Compound	Symmetry	Method	Result
LiLaSb2O7	I-4m2	PET-OMat-S (machine-learned potential)	volume of the conventional unit cell 311.5 Å³; number of formula units Z 2; volume per atom 14.16 Å³
LiMgIn2	I4/mmm	r2SCAN	unit cell volume (16 atoms) 342.1 Å³
Au-Sn compound AuSn3	I4/mmm, No. 139	PBEsol	cell volume 189.1 Å³; number of atoms in the cell 8; volume per atom 23.64 Å³
titanium zirconium germanide (TiZrGe)	I4/mmm, No. 139	MACE-MPA-0 (machine-learned potential)	volume of the unit cell (Z = 4) 221.7 Å³; volume per atom 18.47 Å³
Zr-Pd-Be compound ZrPd2Be3	P6/mmm, No. 191	r2SCAN+rVV10	volume of the conventional unit cell (6 atoms) 78.54 Å³
W-Sn compound WSn2	P6422, No. 181	PBE	volume of the unit cell 178.4 Å³; number of formula units Z 3
2H-WTe2	-	r2SCAN+rVV10	volume of the conventional unit cell 155.0 Å³; number of atoms in the cell 6; volume per atom 25.84 Å³
Hf-Zr-Ni compound HfZrNi6	P-6m2, No. 187	PBE	unit cell volume 104.5 Å³; number of atoms in the cell 8; volume per atom 13.07 Å³